Simulation summary

r²SCAN+rVV10 predicts that hexagonal ZnO (11-20) with a tetragonal SrMoO4 (001) overlayer has a W_sep of 1.23 J/m2, a shortest distance across the interface of 2.00 Å and an interface dipole of -0.221 eV.
r2SCAN meta-GGA predicts that SrHfSiO5 [C2/c, No. 15] has a shear modulus of 57.5 GPa, an elastic modulus (E) of 149 GPa, a Poisson ratio (ν) of 0.30, a density of 5.81 g/cm3, a hydrostatic bulk modulus of 118 GPa and a universal elastic anisotropy index of 2.8.
LAK predicts that Al5PSb4 [I-4, No. 82] (+2.4% biaxial strain in the (001) plane) has an atomic volume of 29.2 Å^3/atom.
r²SCAN+rVV10 predicts that Cu(001) on SnO2(100) (rutile structure) (remark: this method failed a lab check: a work of adhesion's change between two substrates) has a W_sep of 1.39 J/m2, a work of adhesion (lesser of the work of separation and twice the metal surface energy) of 1.39 J/m2 and a contact angle of 108 degrees.
GGA-PBEsol gives Ir3Au [R-3m, No. 166] a density of 21.76 g/cm3, an average nearest-neighbor distance of 2.692 Å, a lattice parameter a of 2.746 Å, a lattice parameter c of 27.11 Å and a mean bond length between the Au site and its 12 nearest neighbours of 2.797 Å.
r2SCAN meta-GGA gives SC16 gallium arsenide [Pa-3, No. 205] (at 300 K) a frequency at 50% cumulative lattice thermal conductivity of 46 cm^-1 and a frequency at 90% cumulative lattice thermal conductivity of 118 cm^-1.
r²SCAN+rVV10 with HSE06 band edges predicts that cubic TlBr (110) on TiO2 (112) [I4_1/amd], lattice match 2 has a valence band offset (TlBr relative to TiO2) of 2.00 eV and a conduction band offset (TlBr relative to TiO2) of 0.254 eV.
HSE06 hybrid DFT predicts that Mg on Si's site next to Sn on Si's site in α-quartz SiO2 [P3221] has a total magnetic moment in charge state -1 of 1 Bohr magnetons and a total magnetic moment in charge state -2 of 0 Bohr magnetons.